First-principles data

With r²SCAN+rVV10, we obtain for Cs(NH3)OH (C2/m) a nearest-neighbour bond length d(O–H) of 0.97 angstrom, a nearest-neighbour bond length d(N–H) of 1.03 angstrom and a nearest-neighbour bond length d(Cs–O) of 2.98 angstrom.

With DFT (r2SCAN), we obtain for La2Mg2Ag9In (C222) a shortest Ag–Ag bond length of 2.77 angstrom, a nearest-neighbour bond length d(Mg–Ag) of 2.79 angstrom, a nearest-neighbour bond length d(Mg–In) of 2.79 angstrom and a nearest-neighbour bond length d(La–Ag) of 3.11 angstrom.

With r²SCAN+rVV10, we obtain for NpP₂S₆ (No. 84) a nearest-neighbour bond length d(P–S) of 2.01 angstrom and a nearest-neighbour bond length d(Np–S) of 2.74 angstrom.

With r²SCAN+rVV10, we obtain for LuCsTe₂ (No. 194) a nearest-neighbour bond length d(Lu–Te) of 3.05 angstrom and a nearest-neighbour bond length d(Cs–Te) of 3.75 angstrom.

Calculations on BaCu6Ge2 (P4/mmm) with DFT (r2SCAN) yield a nearest-neighbour bond length d(Cu–Ge) of 2.41 angstrom, a shortest Cu–Cu bond length of 2.49 angstrom and a nearest-neighbour bond length d(Ba–Ge) of 3.47 angstrom.

Calculations on Zn₄AuAg₂ (No. 65) with DFT (r2SCAN) yield a shortest Zn–Zn bond length of 2.59 angstrom, a nearest-neighbour bond length d(Ag–Zn) of 2.65 angstrom and a nearest-neighbour bond length d(Au–Zn) of 2.66 angstrom.

With DFT (r2SCAN), we obtain for InCu₆Mg (No. 38) a shortest Cu–Cu bond length of 2.50 angstrom, a nearest-neighbour bond length d(Cu–In) of 2.65 angstrom and a nearest-neighbour bond length d(Mg–Cu) of 2.66 angstrom.

With DFT (r2SCAN), we obtain for V₂Ce₃N₆ (No. 139) a nearest-neighbour bond length d(V–N) of 1.84 angstrom and a nearest-neighbour bond length d(Ce–N) of 2.40 angstrom.

Calculations on Ru₂GdSi₂ (No. 139) with DFT (r2SCAN) yield a nearest-neighbour bond length d(Ru–Si) of 2.37 angstrom and a nearest-neighbour bond length d(Gd–Ru) of 3.18 angstrom.

With r²SCAN+rVV10, we obtain for AuKI₂ (No. 166) a nearest-neighbour bond length d(Au–I) of 2.55 angstrom and a nearest-neighbour bond length d(K–I) of 3.48 angstrom.

With DFT (r2SCAN), we obtain for BaAg6As2 (P4/mmm) a nearest-neighbour bond length d(Ag–As) of 2.66 angstrom, a shortest Ag–Ag bond length of 2.87 angstrom and a nearest-neighbour bond length d(Ba–As) of 3.49 angstrom.

With DFT (r2SCAN), we obtain for SnIrNb (No. 216) a nearest-neighbour bond length d(Ir–Sn) of 2.69 angstrom and a nearest-neighbour bond length d(Nb–Ir) of 2.69 angstrom.

Calculations on AgAs (No. 19) with DFT (r2SCAN) yield a shortest As–As bond length of 2.48 angstrom and a nearest-neighbour bond length d(Ag–As) of 2.62 angstrom.

Calculations on FeN₄H₁₀S₂O₈ (No. 2) with r²SCAN+U+rVV10 yield a nearest-neighbour bond length d(N–H) of 1.02 angstrom, a nearest-neighbour bond length d(S–O) of 1.48 angstrom and a nearest-neighbour bond length d(Fe–O) of 2.10 angstrom.

With DFT (r2SCAN), we obtain for Rh₂KSbAs (No. 107) a nearest-neighbour bond length d(Rh–As) of 2.41 angstrom, a nearest-neighbour bond length d(Rh–Sb) of 2.60 angstrom and a nearest-neighbour bond length d(K–As) of 3.46 angstrom.

Calculations on Hf4Ir3Zn (I4/mmm) with DFT (r2SCAN) yield a nearest-neighbour bond length d(Hf–Ir) of 2.67 angstrom and a nearest-neighbour bond length d(Hf–Zn) of 2.85 angstrom.